DFT results

r2SCAN+rVV10 run on orthorhombic AuSbO₄ (Cmmm, #65) finished: formation energy from the elements = -0.9 eV atom⁻¹
r2SCAN+U run on monoclinic AlVO₅B (P2₁/c, #14) finished: D_calc = 3.25 g/cm^3, energy relative to competing phases = 50 meV atom⁻¹
HSE run on rhombohedral TaCu₃Te₃S (R3m, #160) finished: calculated energy gap = 1.7 eV
r2SCAN+rVV10 run on orthorhombic AgCeSrSe₃ (Cmcm, #63) finished: zz component of the Ag electric-field-gradient tensor in its principal axis system = 2.89 ×10²¹ V/m², EFG asymmetry parameter η at the Ag site = 0.50, zz component of the Sr electric-field-gradient tensor in its principal axis system = -2.90 ×10²¹ V/m², EFG asymmetry parameter η at the Sr site = 0.36, Sr quadrupolar coupling magnitude = 21.4 MHz, highest-frequency Sr NQR line = 3.53 MHz
r²SCAN run on Hf3Pt12In (P4/mmm) finished: first-neighbor distance r(Hf–Pt) = 2.77 Å, Pt–Pt nearest-neighbor distance = 2.81 Å, first-neighbor distance r(Pt–In) = 2.84 Å
r2SCAN+rVV10 run on cubic AlIn₇As₈ (F4̄3m, #216) finished: mean linear thermal expansivity at 1000 K = 5.6 ppm/K, mean linear thermal expansivity at 1300 K = 5.6 ppm/K
r²SCAN run on orthorhombic PbHgNa₂ (Cmcm, #63) finished: C44 = 10.9 GPa, C55 = 10.1 GPa, C66 = 9.5 GPa
r2SCAN with HSE06 band edges run on Ruddlesden-Popper Ti₂Ca₃O₇, lithium incorporated on the calcium sublattice, 8b position, fractional coordinates 0.19, 0.24, 0.08, optimal growth conditions for forming the defect finished: ΔHf (EF = E_VBM + Eg/2) = 0.85 eV
HSE run on Cs2NbAt2Br4 (I4/mmm) finished: calculated energy gap = 1.0 eV
HSE run on cubic In₂Sc₆N (Fm3̄m, #225), (111) surface plane, thickness t = 15.4 Å finished: electron work function = 3.9 eV
r²SCAN run on tetragonal Al₂ZnNi₅ (I4/mmm, #139) finished: optical absorption per unit volume of a small spherical particle in water between 400 and 700 nm = 23 μm²/μm³, optical absorption per unit volume of a small spherical particle in water between 700 and 1350 nm = 5.7 μm²/μm³
r²SCAN run on rhombohedral Al₆InZn₁₂ (R3̄m, #166) finished: 3d-projected local density of states at the Fermi level per eV per zinc atom = 0.011, 5s-projected local density of states at the Fermi level per eV per indium atom = 0.076, 5p-projected local density of states at the Fermi level per eV per indium atom = 0.75, 3p-projected local density of states at the Fermi level per eV per aluminum atom = 0.36
r²SCAN run on orthorhombic Au₂CaSb (Pmmm, #47) finished: interband imaginary permittivity ε″ at 3 eV = 13, interband imaginary permittivity ε″ at 5 eV = 5.7
GGA-PBEsol run on zinc-blende CdTe, r2SCAN+rVV10 optimized structure (remark: on the structure from r²SCAN+rVV10) finished: ion-clamped dielectric constant = 9.15; vs measured: electronic permittivity = 7.13
r²SCAN run on tetragonal AgPt₉Nb₂ (P4/mmm, #123) finished: formation energy from the elements = -0.5 eV atom⁻¹
r²SCAN run on VRuGe (P-6m2) finished: mean atomic volume = 14 Å3/atom
r2SCAN+rVV10 run on rhombohedral SnK₃Br₆ (R3̄, #148) finished: band center ε_4p − E_VBM of occupied Br states = -2.33 eV
r²SCAN run on rhombohedral TiSrF₆ (R3̄, #148) finished: bulk/shear modulus ratio = 0.38, compressional wave velocity = 2.21 km/s, transverse sound velocity = 1.69 km/s, average acoustic velocity = 1.81 km/s, characteristic Debye temperature Θ = 209 K, minimum lattice contribution to the thermal conductivity = 0.47 W/(m K)
SOGGA11 run on PbH3BrClF (Pnma), at 1 GPa finished: mh* (harmonic average over directions) = 2.943 mₑ
MACE-MPA-0 (machine-learned potential) run on cubic Al₃V (Pm3̄m, #221), pressurized to 12 GPa finished: lowest optical phonon frequency at Γ (imaginary shown as negative) = 219.8 cm^-1
r²SCAN run on monoclinic HfPd₂F₈ (C2/m, #12) finished: ΔE_hull = 69 meV atom⁻¹, cohesive energy Ec = 4.52 eV atom⁻¹, D_calc = 5.87 g/cm^3, SOC-corrected formation energy = -2.553 eV atom⁻¹
HSE run on orthorhombic InLa₃Te₆ (Cmc2₁, #36), (111) surface plane, Te-terminated, with In beneath, from the bulk band edges finished: surface IP = 5.3 eV
HSE06+BSE run on cubic BaRbP (F4̄3m, #216), in the KBaP lattice finished: Eb^exc of the direct-exciton ground state = 0.339 eV
r2SCAN+rVV10 run on I4/mmm zirconium dihydride (101)/Cmcm BaPdS₂(010) interface finished: shortest distance across the interface = 2.63 Å, interfacial dipole = 0.87 eV
r²SCAN run on trigonal PuBiCaO₆ (P3̄1c, #163) finished: conduction-band effective mass = 18.00 mₑ
r²SCAN run on tetragonal In₂MgSe₄ (I422, #97) finished: mean atomic volume = 26 Å3/atom
r2SCAN+U run on brownmillerite AlMnCa₂O₅, neutral vacancy on the oxygen sublattice, 8c site (0.01, 0.75, 0.24), under O-rich conditions finished: unrelaxed formation energy E_f = 4.65 eV, total magnetic moment change ΔM = 2 μ_B
r2SCAN shifted to the HSE06 gap run on monoclinic InLiKF₅ (C2/c, #15) finished: n(589 nm) at 11° from c = 1.39, RI at 589 nm (vibration direction 34° from a) = 1.40, index of refraction along b at a wavelength of 589 nm = 1.41
HSE run on BaSnF4 (R-3m) finished: calculated energy gap = 4.9 eV
HSE run on orthorhombic AmMnCsSe₃ (Cmcm, #63) finished: calculated energy gap = 1.5 eV
r²SCAN run on rhombohedral Zn₁₆IrLa₂ (R3m, #160) finished: 450 nm reflectance = 61 %, 550 nm reflectance = 63 %, 633 nm reflectance = 63 %, 650 nm reflectance = 63 %
r2SCAN+U run on GdYCr2O8 (I-4m2) finished: ΔE_hull = 4 meV atom⁻¹, D_calc = 4.95 g/cm^3